Computed values

FeIn2O4 in #141 / r2SCAN+U / cell volume per atom 13 A^3/atom